PET-OMat-S (machine-learned potential) gives AsIn₃P₂ (Imm2, No. 44) a volume of the unit cell of 329.6 Å³, a number of atoms in the cell of 12 and a volume per atom of 27.47 Å³.

MACE-MPA-0 (machine-learned potential) gives MoSi₄Ti (F222, No. 22) a volume of the unit cell (24 atoms) of 329.5 Å³ and a volume per atom of 13.73 Å³.

rVV10+SOC gives BaGe2Te3 (P-3m1) a volume of the unit cell of 200.0 Å³, a number of atoms in the cell of 6 and a volume per atom of 33.33 Å³.

r2SCAN+U predicts that ferrous dititanate (FeTi₂O₅) (P1, No. 1) has a volume of the unit cell (16 atoms) of 172.3 Å³.

PBEsol predicts that Cu2HgZrSe2Te2 (Fmm2) has a volume of the unit cell (32 atoms) of 843.8 Å³.

r2SCAN gives SrCa4SnSi2O8I4 (P1) a volume of the unit cell (Z = 1) of 437.8 Å³ and a volume per atom of 21.89 Å³.

MACE-MPA-0+D3(BJ) (machine-learned potential) gives K₂LaLuTe₄ (C2/m, No. 12) a volume of the unit cell (Z = 2) of 565.0 Å³.

LDA predicts that AuNi₂PtSi₂ (P3m1, No. 156) has a volume of the unit cell of 80.75 Å³, a number of formula units Z of 1 and a volume per atom of 13.46 Å³.

r2SCAN predicts that CuN₁₆Na₁₅O₁₆Si₁₆ (P1, No. 1) has a volume of the unit cell (64 atoms) of 737.3 Å³ and a volume per atom of 11.52 Å³.

SevenNet-l3i5 (machine-learned potential) gives InGaAl2N4 (I-4) a volume of the unit cell of 193.0 Å³ and a number of atoms in the cell of 16.

B3LYP predicts that Zn3BeS4 (R3m) has a volume of the unit cell (hexagonal axes, Z = 3) of 461.5 Å³.

HSE06 gives Au₂BaSe₄Si (I222, No. 23) a volume of the unit cell of 450.9 Å³ and a number of formula units Z of 2.